{"formula": "monoclinic LaPtH₅", "sg": "No. 15", "xc": "DFT-r2SCAN", "unscreened plasma energy of free electrons [eV]": 1.59, "least unscreened plasma energy over polarisations [eV]": 1.17, "lowest plasmon [eV]": 9.51, "sunlight absorbed by an opaque piece [%]": 72, "daylight through a 10 nm film [%]": 61, "width of hyperbolic range [eV]": 0.00}